DFT results

CaInO(AsO4) (P-1) by r2SCAN+U+rVV10 -> total magnetic moment 0.00 μB/formula unit
CsMoO<sub>3</sub>F (P-42<sub>1</sub>m, No. 113) by r2SCAN+rVV10 -> total magnetic moment 0.00 μB/formula unit
Mo<sub>4</sub>Cr<sub>5</sub> (I4/mmm, No. 139) by r²SCAN -> total magnetic moment 0.00 μB/formula unit
CdBe<sub>2</sub>O<sub>3</sub> (Pbcn, No. 60) by r²SCAN -> total magnetic moment 0.00 μB/formula unit
HfTi<sub>2</sub>N<sub>3</sub> (P-3m1, No. 164) by r²SCAN -> total magnetic moment 0.00 μB/formula unit
Ta9Ir8AuGa2Si7 (I-4m2) by r²SCAN -> total magnetic moment 0.00 μB/formula unit
Hf<sub>5</sub>Cd<sub>2</sub>B<sub>8</sub> (P-3m1, No. 164) by r²SCAN -> total magnetic moment 0.00 μB/formula unit
Ag<sub>2</sub>CdSiO<sub>4</sub> (Pc, No. 7) by r²SCAN -> total magnetic moment 0.00 μB/formula unit
Nb<sub>18</sub>Ga<sub>11</sub>Sb (C2, No. 5) by r²SCAN -> total magnetic moment 0.00 μB/formula unit
YbFeIn<sub>2</sub> (Cmcm, No. 63) by PBEsol (remark: another spin order may be lower) -> total magnetic moment 2.01 μB/formula unit
RaAg2 (Fd-3m) by r²SCAN -> total magnetic moment 0.00 μB/formula unit
3R-NbS<sub>2</sub> by vdW-DF3-opt2 -> total magnetic moment 0.00 μB/formula unit